Crystal  Symmetry  System  Theory  Result
Y5RhPd2  Pbam  -  r2SCAN meta-GGA  R(450 nm) 36 %; R(550 nm) 51 %; R(633 nm) 58 %; R(650 nm) 58 %
Ag2In4Sn  Cm, #8  -  r2SCAN meta-GGA  average net Bader charge per Ag atom -0.36 e; average net Bader charge per In atom 0.22 e; average net Bader charge per Sn atom -0.14 e
SnSbAsSe  R3m, #160  -  r²SCAN+rVV10  crystallographic density D_x 4.62 g/cc
RbBa2Ni2F11  I4/mmm  -  r²SCAN+U  conduction-band effective mass parallel to the ab plane 4.7 m₀
(100) ScNiP surface  Pnma, #62  treated as non-magnetic  r2SCAN meta-GGA  specific surface energy 2.00 J m-2
half-Heusler TiRhSb  F-43m, #216  -  r2SCAN meta-GGA  CBM shift per unit temperature at room temperature excluding lattice expansion -0.08 meV/K; zero-point renormalization of the conduction band minimum at fixed lattice parameters -16 meV; CBM renormalization at room temperature without thermal expansion -31 meV
Ni2MoO4  Fd-3m, #227  -  r²SCAN+U  B_0 190 GPa
Lu2Si2O7  Fd-3m, #227  -  optB88-vdW  harmonic average of the effective mass of holes over crystal directions 1.349 m₀
CdZn3S3Se  P3m1, #156  neutral point defect Va_S (next to 3 Cd and 1 Zn), periodic cell with 32 atoms  r2SCAN meta-GGA  mean outward NN displacement Δr around the defect -0.239 Å; largest displacement magnitude among host-lattice atoms 0.492 Å
LaHfTiIr2  I-4m2, #119  -  r2SCAN meta-GGA  resistivity × MFP, worst axis 19.4 ×10⁻¹⁶ Ω m²
BaZnO2  Cmcm, #63  -  r²SCAN+D3(BJ)-ATM  frequency of the lowest Γ-point optical mode (negative values denote imaginary frequencies) 84.76 cm⁻¹; ⟨ε_∞⟩ 4.129; directionally averaged long-wavelength refractive index 2.032
Mg6Rh5Cu  Immm, #71  -  r2SCAN meta-GGA  n(Rh 4d) per atom summed over filled states 8.9; centre of gravity of the occupied Rh 4d states with respect to the Fermi energy -1.78 eV; n(Cu 3d) per atom summed over filled states 9.8; centre of gravity of the occupied Cu 3d states with respect to the Fermi energy -2.81 eV
(110) ordered Cd0.5Zn0.5S surface  Pmc2_1, #26  outermost layer CdZnS2, subsurface CdZnS2  r2SCAN meta-GGA  specific surface energy 0.44 J m-2
Ca2(Se2O5)(SeO3)  P-1, #2  (001) face, outermost layer O, subsurface SeO, from the bulk band edges  HSE06 hybrid DFT  surface ionization potential 7.25 eV
P63/mmc AgCoO2(10-10) on F-43m SiGe(110)  -  -  r²SCAN+rVV10 with HSE06 band edges  ΔE_v (AgCoO2 relative to SiGe) -1.54 eV; ΔE_c (AgCoO2 relative to SiGe) 0.248 eV
B-Ta2O5  -  neutral point defect Va_O, 8f (0.11, 0.45, 0.98), under oxygen-rich growth conditions  r2SCAN meta-GGA  formation energy of the unrelaxed defect 6.88 eV; change in total magnetic moment 0.0 μB